r2SCAN+rVV10 gives the ordered Ba₀.₂₅Sr₀.₂₅Ca₀.₅Te(101̄) surface [P2/m] (outermost layer Te, subsurface SrCa and, on the other side, outermost layer BaCaTe₂, subsurface Te) a mean surface energy of 0.42 J/m² and a mean tensile surface stress averaged over directions of 0.7 N/m.
r²SCAN gives MoGa12Al6 [R-3] a reflectance (450 nm) of 70 %, a reflectance (550 nm) of 69 %, a reflectance (633 nm) of 71 % and a reflectance (650 nm) of 72 %.
r²SCAN gives Ag1 Cu1 S2 [Pmmm] a colour CIELAB (L*) of 63, a colour CIELAB (a*) of 3, a colour CIELAB (b*) of 10 and a colour CIELAB (C*) of 11.
r²SCAN predicts that phenakite (Be₂SiO₄) (calculated at 600 K) has a frequency below which heat is carried in 100 nm grains (50%) of 169 cm-1 and a frequency below which heat is carried in 100 nm grains (90%) of 400 cm-1.
HISS predicts that a sheet of YSI [Pmmn] (2 layers) has a calculated band gap of 4.15 eV.
r2SCAN+rVV10 gives BL LuAgP₂Se₆ a normal stiffness of 42.3 GPa/nm, a shear stiffness of 16.9 GPa/nm and a gap between the layers' outermost nuclei of 3.19 Å.
r2SCAN+U+rVV10 predicts that Cu2(NO3)4·5H2O [C2/c] has a nearest neighbours (H–O) of 0.97 Å, a nearest neighbours (N–O) of 1.22 Å and a nearest neighbours (Cu–O) of 1.96 Å.
r2SCAN with HSE06 band edges predicts that a missing Y atom (VY) in O4 Sr1 Y2 [Cmcm] (defect formation energy minimized over growth conditions) has a formation energy with Fermi level in mid gap of 2.12 eV.
r²SCAN gives Au2 Ba1 La1 Sn2 [P3̄m1] a permittivity at 633 nm (ε1) of -2.8 and a permittivity at 633 nm (ε2) of 11.
r2SCAN+U+rVV10 gives Rb2NiMnBr6 [Fm-3m] a calculated band gap of 1.82 eV.
r²SCAN gives Bi3 Ga1 In12 [P4/mmm] a permittivity at 633 nm (ε1) of -29 and a permittivity at 633 nm (ε2) of 21.
PBEsol predicts that Al2 N1 P1 [Pmn2₁] (+3% biaxial (001) strain at constant perpendicular cell length) (remark: doubtful: the gap is so narrow that the bands may be crossed or inverted) has a calculated band gap of 0.02 eV.
PBEsol gives a neutral missing Ir atom (VIr) (next to 2 Co and 10 Ir) in Co1 Ir8 [I4/mmm] (simulation box of 27 atoms) a density of states within about 0.4 eV of the Fermi level of 1.113 states/eV per atom, a spin polarisation near the Fermi level of -1.48 %, a net spin moment of the cell of 1.777 μB and a largest spin moment on one atom of 0.924 μB.
r²SCAN gives BaCaTe2 [R-3m] a shear modulus (Hill average) of 20.88 GPa, a Young's modulus (Hill average) of 52.25 GPa, an elastic constant C11 of 60.07 GPa, an elastic constant C12 of 19.25 GPa and an elastic constant C13 of 24.74 GPa.
r²SCAN predicts that Ca1 Mg1 O6 Ti2 [R3] has a largest Pockels coefficient of 1.31 pm/V, a largest n3r of 12.5 pm/V and a largest n3r over the permittivity along the field of 0.76 pm/V.
HSE06 gives AgMg2InTe4 [I-42m] a calculated least direct gap of 2.01 eV and a calculated band gap with spin-orbit coupling of 1.75 eV.
HSE06 predicts that a missing W atom (VW) in O4 W1 Zn1 [P2/c] has a transition level above valence band (+2/+1) of 1.26 eV, a transition level below conduction band (+2/+1) of 3.12 eV, a transition level above valence band (-1/-2) of 2.34 eV, a transition level below conduction band (-1/-2) of 2.05 eV, a transition level above valence band (-2/-3) of 3.43 eV and a transition level below conduction band (-2/-3) of 0.95 eV.
r²SCAN gives Ag6 Ba2 Ga1 Mg1 [R3̄m] an elastic constant (C11) of 79.5 GPa, an elastic constant (C12) of 35.8 GPa, an elastic constant (C13) of 35.5 GPa, an elastic constant (C33) of 57.8 GPa, an elastic constant (C44) of 10.5 GPa and an elastic constant (C14) of -6.4 GPa.
r2SCAN+SOC predicts that Ag2 Hg1 S4 Sn1 [I4̄2m] (under uniaxial strain of -1% in the [001] direction) has an energy relative to the unstrained cell of 0.205 meV/atom and a uniaxial stress, positive in tension of -0.264 GPa.
r2SCAN+rVV10 gives Br6 Cs1 Hg1 Ru1 [C2] an energy above hull of 72 meV/atom, a cohesive energy of 2.68 eV/atom, a density of 4.60 g/cm³ and a formation energy with spin-orbit coupling of -0.773 eV/atom.
r²SCAN predicts that H2 Mg3 Na1 O12 P3 [C2/c] has a mean Bader basin volume (Na) of 8.3 Å³, a mean Bader basin volume (Mg) of 4.7 Å³, a mean Bader basin volume (H) of 1.2 Å³, a mean Bader basin volume (P) of 2.7 Å³ and a mean Bader basin volume (O) of 14.8 Å³.
r2SCAN+rVV10 predicts that amorphous Si60Sr26Al14 oxynitride with 51% N (remark: a learned potential made the glass) has a density of 3.382 g/cm³, a Young's modulus of 115.728 GPa, a mean coordination of the cations of 4.762, a mean bond length of 2.094 Å and a formation energy of -2.126 eV/atom.
r²SCAN predicts that half-Heusler MgCuSb has an interband ε2 (0.5 eV) of 3.7, an interband ε2 (0.75 eV) of 0.84, an interband ε2 (1 eV) of 0.40, an interband ε2 (1.25 eV) of 1.7, an interband ε2 (1.5 eV) of 2.9 and an interband ε2 (2 eV) of 8.9.
r2SCAN+rVV10 gives CsKHgGeTe4 [C2/c] a bulk modulus of 17 GPa.